When Mn2SnSi [Cmmm] is calculated with MACE-MPA-0 (machine-learned potential) (remark: doubtful: it relaxed to a cell whose proportions differ from the given one's by over 8%), the unit cell volume (8 atoms) is 120.6 Å³ and the volume per atom is 15.08 Å³.
When FeNiPd2P2 [P-4m2, no. 115] is calculated with DFT (r2SCAN), the unit cell volume is 75.30 Å³, the number of formula units Z is 1 and the volume per atom is 12.55 Å³.
When BaPtO3 [Pnma, no. 62] is calculated with DFT (r2SCAN), the unit cell volume (Z = 4) is 309.8 Å³.
We ran r2SCAN+U+rVV10 on CdFe2I2Br6 [P-3, no. 147] and found that its volume of the unit cell (11 atoms) is 387.5 Å³.
When LaIrSi [P213] is calculated with OFR2, the unit cell volume is 259.0 Å³ and the number of formula units Z is 4.
When Ni2B [I4/mcm, no. 140] is calculated with r2SCAN+rVV10, the unit cell volume is 101.6 Å³ and the number of formula units Z is 4.
When MgNb2O6 [C2/m, no. 12] is calculated with MACE-MPA-0 (machine-learned potential), the unit-cell volume (18 atoms) is 233.8 Å³ and the volume per atom is 12.99 Å³.
When Ga6P5As [P3m1, no. 156] is calculated with PET-OMAD-S (machine-learned potential), the volume of the unit cell (12 atoms) is 246.3 Å³.
When GaAl2N3 [P63mc, no. 186] is calculated with PET-OMat-S (machine-learned potential), the unit cell volume is 132.0 Å³, the number of formula units Z is 2 and the volume per atom is 11.00 Å³.
When Zn2MnN3 [Cmc21, no. 36] is calculated with DFT (r2SCAN), the unit cell volume (24 atoms) is 268.3 Å³.
When N3Cl [Cmc21, no. 36] is calculated with r2SCAN+D3(BJ) (remark: doubtful), the unit cell volume (Z = 4) is 271.4 Å³.
When HfOS [P213, no. 198] is calculated with DFT (LDA), the cell volume V is 175.4 Å³ and the number of atoms in the cell is 12.
We ran r2SCAN+D3(BJ) on InGa3Se4 [Cm, no. 8] and found that its conventional cell volume (16 atoms) is 412.0 Å³ and its volume per atom is 25.75 Å³.
When La4Al3InO12 [P-1, no. 2] is calculated with DFT (r2SCAN), the unit-cell volume (20 atoms) is 233.8 Å³.
When AlB2-type ScB2 is calculated with SevenNet-l3i5 (machine-learned potential), the conventional cell volume (Z = 1) is 30.20 Å³.
When BeP2O6 [C2221, no. 20] is calculated with DFT (r2SCAN), the unit cell volume is 912.2 Å³, the number of atoms in the cell is 72 and the volume per atom is 12.67 Å³.
When Au5Zn4Al [P4/mmm, no. 123] is calculated with DFT-PBEsol, the cell volume V is 154.3 Å³ and the number of formula units Z is 1.
We ran MS-B86bl on scheelite-type NaBiW2O8 [I-4, no. 82] and found that its conventional cell volume (Z = 2) is 332.9 Å³ and its volume per atom is 13.87 Å³.
When BaAgFeIrO6 [R3] is calculated with r2SCAN+U, the volume of the conventional unit cell (hexagonal axes, Z = 3) is 367.5 Å³ and the volume per atom is 12.25 Å³.
When GaAlP2 [P3m1] is calculated with DFT-PBE, the unit cell volume is 250.3 Å³, the number of atoms in the cell is 12 and the volume per atom is 20.86 Å³.
We ran PET-OMAD-S+D3(BJ) (machine-learned potential) on KLaTi2O6 [Amm2] and found that its conventional cell volume (Z = 2) is 233.3 Å³.
We ran DFT (r2SCAN) on GaMo3N5 [P-6m2, no. 187] and found that its unit-cell volume (Z = 4) is 395.6 Å³ and its volume per atom is 10.99 Å³.
We ran DFT (r2SCAN) on K6MgBr8 [Fm-3m, no. 225] and found that its unit-cell volume is 2210 Å³, its number of atoms in the cell is 60 and its volume per atom is 36.83 Å³.
We ran DFT (r2SCAN) on CaRhZn2 [Pnma, no. 62] and found that its unit cell volume (32 atoms) is 601.3 Å³.
When RuPdGeSi [P21, no. 4] is calculated with PET-MAD-S 1.6 (machine-learned potential), the cell volume V is 111.1 Å³ and the number of formula units Z is 2.
We ran PET-MAD-S 1.6 (machine-learned potential) on ZrTiNbN3 [Imm2, no. 44] and found that its cell volume V (Z = 2) is 130.0 Å³.
When GaB4N3P2 [R3m, no. 160] is calculated with PET-OMat-S (machine-learned potential), the volume of the unit cell (hexagonal axes, 30 atoms) is 282.1 Å³.
We ran MACE-MPA-0 (machine-learned potential) on Fe2Pd7 [P-31m, no. 162] and found that its unit cell volume (9 atoms) is 133.9 Å³.
We ran DFT (r2SCAN) on IrCu3 [I4/mmm, no. 139] and found that its unit cell volume (Z = 2) is 98.21 Å³ and its volume per atom is 12.28 Å³.
When AgIn2AsS2 [I-4m2, no. 119] is calculated with PET-MAD-S 1.6 (machine-learned potential), the conventional cell volume (Z = 2) is 310.4 Å³.
When AgNa2Cl3 [P-3m1, no. 164] is calculated with PBEsol0, the unit cell volume is 127.7 Å³, the number of atoms in the cell is 6 and the volume per atom is 21.28 Å³.
When Rb4KNaAs2 [P-6m2, no. 187] is calculated with DFT (r2SCAN), the conventional cell volume (8 atoms) is 307.3 Å³ and the volume per atom is 38.41 Å³.